AcSbOS2 (P4/nmm) | r2SCAN+rVV10 | Ac 6d orbital occupancy per atom 1.2 | barycentre of the filled part of the Ac 6d band referenced to the valence band edge E_v -2.70 eV | Ac 5f orbital occupancy per atom 0.4 | barycentre of the filled part of the Ac 5f band referenced to the valence band edge E_v -2.05 eV | Sb 5s orbital occupancy per atom 1.9 | barycentre of the filled part of the Sb 5s band referenced to the valence band edge E_v -8.57 eV
ScTi4B6C2 (R-3m) | r²SCAN | crystal density 4.44 g/cm³ | energy above the lowest-energy combination of other phases 3 meV atom⁻¹ | cohesive energy (E_coh) 6.80 eV atom⁻¹ | Fermi-level density of states 0.17 per eV per atom
4H-SiC, Pd-on-Si substitution (PdSi) | r2SCAN, against HSE06's band edges | defect donor level below the conduction band edge 1.96 eV | acceptor level position above E_v 1.70 eV | ionization energy of the deepest defect level, measured from the nearer band edge 1.44 eV
Y2Ni3PdP4 (P-4m2) | r²SCAN | shear modulus μ 62.6 GPa | E-modulus 165 GPa | Poisson's ratio ν 0.32 | crystal density 6.54 g/cm³ | K 150 GPa | universal elastic anisotropy index 0.19
inverse spinel Zn2SnO4 (Imma) | r²SCAN | B/G 2.51 | longitudinal sound velocity v_L 6.24 km s⁻¹ | transverse sound velocity 3.19 km s⁻¹ | mean sound speed 3.57 km s⁻¹ | Debye temperature (Θ_D) 470 K | amorphous limit of the lattice thermal conductivity 1.4 W/m-K
BiAlO3 (R3m) | HSE | V/N 11.2 A^3/atom
MgTe (R3m) | HSE | theoretical VBM–CBM gap 3.35 eV; vs lab value: MgTe (phase not stated): band gap 3.5 eV (approximate)
CsCoBr4 (I4122) | r2SCAN+U+rVV10 | energy above the ground-state hull 182 meV atom⁻¹ | crystal density 3.35 g/cm³